Within r²SCAN+rVV10, GaPSe2S2 (P222, no. 16) is found to have a distance to the convex hull of 54 meV atom⁻¹, an energy of cohesion of 3.40 eV per atom and a ρ of 3.34 g/cm3.
Within r²SCAN + SOC, electrons in NdB3O6 (C2/c) is found to have a Seebeck coefficient (1e+18 cm⁻³ doping, 600 K) of -770 μV/K, a Seebeck coefficient (1e+19 cm⁻³ doping, 600 K) of -571 μV/K, a Seebeck coefficient (1e+20 cm⁻³ doping, 600 K) of -373 μV/K and a Seebeck coefficient (1e+21 cm⁻³ doping, 600 K) of -174 μV/K.
Within DD-RSH-CAM, a silicon-on-carbon antisite defect in 3C-SiC (F-43m, no. 216) (remark: further charges may be stable) is found to have a FWHM at room temperature of the luminescence from electron capture by a centre of charge +1 of 0.45 eV.
In the lab, LiIO3 (P63) shows a highest zone-centre phonon of 848 cm⁻¹ (single crystal, E1 polar mode, Raman). Within DFT (PBEsol), LiIO3 (P6_3, no. 173) (remark: without LO-TO splitting) is found to have a highest-frequency Γ mode without LO–TO splitting of 777 cm^-1.
Ce2USe4 (I-42d, no. 122) was studied in r²SCAN+rVV10, where its Ce 5d orbital occupancy per atom equals 1.8, its Ce 4f orbital occupancy per atom equals 1.3, its occupied Ce 4f band centre relative to EF equals -0.62 eV, its U 6d orbital occupancy per atom equals 2.1, its U 5f orbital occupancy per atom equals 3.2 and its occupied U 5f band centre relative to EF equals -0.89 eV.
Within DFT (PBEsol), Fe3B2 (P4/mbm, no. 127) is found to have a lowest optical-branch frequency at the BZ center (negative for an imaginary mode) of 151.0 cm^-1.
Within r²SCAN+D3(BJ), GaAlO3 (R3m, no. 160) (pressure: 2 GPa) is found to have a lowest optical-branch frequency at the BZ center (negative for an imaginary mode) of 149.9 cm^-1, an average κL at room temperature of 6.789 W/(m·K), a lattice contribution to the thermal conductivity normal to the c axis at room temperature of 6.447 W/(m·K), a lattice thermal conductivity κL along c at room temperature of 7.472 W/(m·K) and a directionally averaged lattice thermal conductivity at room temperature without isotope scattering of 6.810 W/(m·K).
Zr5PtSb3 (P6_3/mcm, no. 193) was studied in r2SCAN meta-GGA, where its hyperbolic bandwidth equals 0.00 eV and its ⟨ε2^inter⟩ (800–2500 nm) equals 39.
Within SevenNet-0+D3(BJ) (machine-learned potential), InAl3Ga3P4Sb3 (Cm) (+3% biaxial strain in the (001) plane) is found to have a lowest optical-branch frequency at the BZ center (negative for an imaginary mode) of 37.63 cm^-1.
Within HISS, an ordered Cd0.5Hg0.5S(100) slab (P-4m2, no. 115) (thickness t = 14.5 Å) (remark: doubtful: it includes the strain energy of another functional's geometry) is found to have a surface energy of 0.35 J m⁻².
ErSiO (R-3m, no. 166) was studied in r²SCAN+rVV10 (remark: 4f moments left out), where its net magnetic moment μ equals 0.00 Bohr magnetons per atom.
AgGaTeS (Cc) was studied in r²SCAN+rVV10, where its formation energy per atom equals -0.43 eV per atom.
Pd2CrTe6 (C2/m) was studied in r²SCAN+rVV10, where its NN Pd–Te separation equals 2.67 Å and its NN Cr–Te separation equals 2.71 Å.
Within r2SCAN meta-GGA, Ba4Y2Cu6O13 (Fmmm, no. 69) is found to have a distance to the convex hull of 7 meV atom⁻¹, an energy of cohesion of 5.16 eV per atom and a ρ of 6.21 g/cm3.
Cu at infinite dilution in TaW (Cmmm, no. 65) was studied in r2SCAN meta-GGA, where its solution enthalpy ΔH_sol of copper equals 1.35 eV, its copper solution energy E_sol at saturation equals 1.35 eV, its ΔV_rel(Cu) equals -2.5 Å^3 and its excess of the dissolution enthalpy at saturation over its element-referenced value equals 0.00 eV.
MnFe(PO4)2 (Pmn21) (at 300 K) was studied in r²SCAN+U, where its median mean free path of heat carriers equals 26 nm, its median vg of heat-carrying phonons equals 3.4 km/s and its median relaxation time τ of the heat carriers equals 7.1 ps.
A neutral Zr vacancy in HfZrAl4 (F-43m) (24-atom cell, from the pure elements) was studied in MS-B86bl, where its formation energy E_f equals 3.27 eV.
HfB12 (Fm-3m, no. 225) (T/K = 600) was studied in r2SCAN meta-GGA (remark: metallic, and in good metals electrons carry most of the heat; by r2SCAN, their part is 25 W/(m K) at 300 K; the lattice part leaves out scattering by electrons, so may be too high), where its lattice thermal conductivity (kL) equals 5.7 W/(m·K), its isotopically pure lattice thermal conductivity equals 5.9 W/(m·K), its lattice thermal conductivity κL for 100 nm grains equals 5.5 W/(m·K), its phonon thermal diffusivity equals 1.3 mm²/s, its isochoric heat capacity per unit volume equals 4.34 MJ/(m³ K) and its specific-heat-weighted anharmonic phonon linewidth in percent of frequency equals 6.2.
Within r²SCAN+rVV10, Sn5PSe4 (I4/mmm, no. 139) is found to have an imaginary part of the interband dielectric function at 0.5 eV of 22, an imaginary part of the interband dielectric function at 0.75 eV of 22, an imaginary part of the interband dielectric function at 1 eV of 16, an imaginary part of the interband dielectric function at 1.25 eV of 19, an imaginary part of the interband dielectric function at 1.5 eV of 25 and an imaginary part of the interband dielectric function at 2 eV of 42.
Within r²SCAN+rVV10, Cs3MnS3 (Cmce, no. 64) is found to have a distance to the convex hull of 23 meV atom⁻¹, an energy of cohesion of 3.43 eV per atom and a ρ of 3.89 g/cm3.
Within r2SCAN meta-GGA, CuIn2 (Fm-3m, no. 225) is found to have a Cu-3d N(EF) per eV per Cu atom of 0.079, an In-5s N(EF) per eV per In atom of 0.090 and an In-5p N(EF) per eV per In atom of 0.31.
monolayer HfS2/TiN(100) was studied in r²SCAN+rVV10, where its work of separation without relaxation equals 0.944 J m⁻², its vertical separation dz at the interface equals 2.786 Å, its WF of the contact equals 2.884 eV and its sheet-induced vacuum level shift equals 2.154 eV.
Within r²SCAN with HSE06 band edges, a gallium vacancy in ordered Ga0.25Al0.75P (P-43m, no. 215) (remark: further charges may be stable) is found to have a zero-phonon line for hole capture in charge state -2 of 1.35 eV, a relaxation energy for hole capture in charge state -2 of 0.17 eV, a mean phonon energy of the q → q + 1 hole-capture transition with q = -2 of 28 meV, a lower limit of the Huang-Rhys parameter for hole capture at q = -2 of 6.0, a classical energy barrier for hole capture by multiphonon emission at charge -2 of 2.08 eV and a PL peak position for radiative hole capture by the -2 charge state of 1.18 eV.
Within G₀W₀@r²SCAN (with r²SCAN's spin-orbit coupling added), Lu2Se2S (Fddd, no. 70) is found to have a calculated minimum direct band gap (G0W0+SOC) of 2.60 eV and a calculated difference between the direct and fundamental band gaps (G0W0+SOC) of 0.08 eV.
LaYCu2Bi4 (P4mm) was studied in r²SCAN+rVV10, where its absorption cross section per unit volume of a small sphere in water from 400 to 700 nm equals 13 μm²/μm³ and its absorption cross section per unit volume of a small sphere in water from 700 to 1350 nm equals 5.9 μm²/μm³.
Within r2SCAN meta-GGA, CoNiSb6 (C2/m, no. 12) is found to have an electric field gradient Vzz at Co of -2.03 ×10²¹ V/m², a quadrupole asymmetry parameter for cobalt of 0.45, a Co quadrupolar coupling magnitude of 20.6 MHz, a Co NQR frequency ν_NQR (highest line) of 4.33 MHz, an electric field gradient Vzz at Ni of -1.75 ×10²¹ V/m² and a quadrupole asymmetry parameter for nickel of 0.31.
Sc3Mg3Pd2 (P-62m, no. 189) was studied in r2SCAN meta-GGA, where its Mg quadrupolar coupling magnitude equals 7.45 MHz, its Mg NQR frequency ν_NQR (highest line) equals 2.07 MHz, its electric field gradient Vzz at Pd equals 7.27 ×10²¹ V/m², its quadrupole asymmetry parameter for palladium equals 0.00, its Pd quadrupolar coupling magnitude equals 116 MHz and its Pd NQR frequency ν_NQR (highest line) equals 34.8 MHz.
TiSnO4 (P2/c) (1 + 1 superlattice) was studied in SCAN+rVV10, where its strong optical absorption onset E_onset at 10 μm⁻¹ equals 3.602 eV, its reflectance at 589 nm equals 17.16 %, its real part of the complex refractive index at 589 nm equals 2.414, its k (589 nm) equals 0.000, its real part of the complex refractive index at 193 nm equals 2.135 and its k (193 nm) equals 0.970.
Ti4N (Cmmm, no. 65) was studied in r2SCAN meta-GGA, where its ⟨ε2^inter⟩ (800–2500 nm) equals 32.
ScZr2AlC (P4/mmm, no. 123) was studied in r2SCAN meta-GGA, where its electronic DOS at the Fermi energy equals 0.43 per eV per atom.
Within r2SCAN meta-GGA, Ba4RuO6 (I4/mmm, no. 139) (remark: the magnetic order is undecided) is found to have a largest atomic magnetic moment of 1.10 μB, a magnetization of 0.12 T, a Fermi-level spin polarization magnitude of 91 % and a min(E_non-FM) − EFM of 0.0 meV per magnetic atom.
MoCrB3 (Cmcm, no. 63) was studied in r2SCAN meta-GGA, where its unscreened plasma frequency equals 2.72 eV, its √⟨v_F²⟩ equals 2.70 ×10⁵ m/s, its ρ·λ equals 19.6 ×10⁻¹⁶ Ω m², its smallest intraband plasma frequency equals 1.98 eV, its largest principal plasma frequency equals 3.07 eV and its ρλ product along the best axis equals 16.2 ×10⁻¹⁶ Ω m².